[hybrid DFT (HSE06)] monoclinic Mg2Ge3O8 (space group C2/m, #12), (110)-oriented surface, top layer O, then O and Mg, from the bulk band edges: valence band maximum below the vacuum level = 8.83 eV
[DFT-PBEsol] tetragonal Y5Cu4Al (space group P4/mmm, #123): mean density of states in a window of roughly ±0.2 eV centred on EF = 0.595 states/eV per atom, shear modulus (VRH average) = 37.70 GPa, Young's modulus E in the Hill approximation = 96.96 GPa, stiffness matrix element C11 = 116.8 GPa, stiffness matrix element C12 = 54.38 GPa, stiffness matrix element C13 = 56.30 GPa
[DFT (r2SCAN)] trigonal ScTi3N5 (space group P3m1, #156): volumetric mass density = 4.43 g/cc, E_hull (compound itself excluded from the hull) = 55 meV atom⁻¹, cohesive energy = 6.43 eV/atom, electronic density of states at the Fermi level N(EF) = 0.29 per eV per atom
[DFT (r2SCAN)] orthorhombic Li6AuCd5 (space group Immm, #71): ρλ along the worst axis = 11.9 ×10⁻¹⁶ Ω m²
[DFT (r2SCAN)] a-Al2O3-SiO2 (molar ratio 43.9:56.1) (remark: a learned potential made the glass): E_form = -3.021 eV/atom
[DFT-PBEsol] tetragonal MgZn2Se3 (space group I-4m2, #119), (001) plane strained biaxially by -3%: mean atomic volume = 23.0 Å3/atom
[r2SCAN+U] monoclinic Na3Ca2WO6 (space group C2/m, #12): density of states effective mass for electrons = 5.5 m_e, effective DOS Nc (T = 300 K) = 3.2e+20 cm^-3, E(next same-spin CB) − E(lowest CB) = 0.08 eV, effective mass (holes) = 36 m_e, valence-band density-of-states effective mass = 21 m_e, effective density of states in the valence band at 300 K = 2.5e+21 cm^-3
[DFT (r2SCAN)] tetragonal Sr2Pd4SbAs3 (space group P-4m2, #115): elastic tensor component C11 = 125 GPa, elastic tensor component C12 = 60.2 GPa, elastic tensor component C13 = 84.5 GPa, elastic tensor component C33 = 133 GPa, elastic tensor component C44 = 29.8 GPa, elastic tensor component C66 = 24.9 GPa
[DFT (r2SCAN)] triclinic Sn(PO4)(OH) (space group P-1, #2): hole mass mh at 7 degrees from [11−1] = 1.9 m_e, hole mass mh at 14 degrees from [1−10] = 3.7 m_e, hole mass mh at 17 degrees from [111] = 8.4 m_e
[vdW-DF2] monoclinic IrRh2P3I5Cl (space group Cm, #8): heat of formation = -0.48 eV/atom
[DFT (r2SCAN)] orthorhombic YCu2Si (space group Cmcm, #63): mean atomic volume = 16.9 Å3/atom
[r2SCAN+rVV10] TaS4At (space group P-1): mean atoms-in-molecules (AIM) basin volume for Ta = 12.1 Å^3, mean atoms-in-molecules (AIM) basin volume for S = 25.1 Å^3, mean atoms-in-molecules (AIM) basin volume for At = 44.1 Å^3
[DFT (r2SCAN)] orthorhombic MgZr6Bi (space group Amm2, #38): nearest-neighbour Mg–Zr distance = 3.13 Å, distance between nearest zirconium atoms = 3.14 Å, nearest-neighbour Zr–Bi distance = 3.17 Å
[DFT (r2SCAN)] rhombohedral Zn6P5 (space group R-3c, #167): bare conduction-electron plasma energy Ep = 2.68 eV, lowest unscreened intraband plasma energy over electric-field directions = 2.08 eV, lowest plasmon excitation energy = 16.50 eV, solar absorptance of an opaque sample = 63 %, luminous transmittance of a 10 nm thick film = 51 %, width of the photon-energy range with hyperbolic dispersion = 0.05 eV
[DFT (r2SCAN)] rhombohedral Y15AuTi15MoO56 (space group R-3m, #166): mean atomic volume = 11.8 Å3/atom
[r2SCAN+rVV10] monoclinic C17H40N8O10 (space group C2, #5): energy separation between the two highest valence bands = 0.01 eV